Computed values

We ran DFT-r2SCAN on Ir2CoFe [Pmma, orthorhombic] and found that its formation energy per atom is -0.07 eV per atom.

When AlIn2N3 [P-3m1, trigonal] is calculated with PET-OMat-S (machine-learned potential), the formation energy per atom is -0.13 eV per atom.

When V6PtAu [Pm-3] (no spin) is calculated with DFT-r2SCAN, the formation energy per atom is -0.28 eV per atom.

When Ag4Yb [I4/m, tetragonal] is calculated with DFT-PBE, the formation energy per atom is -0.18 eV per atom.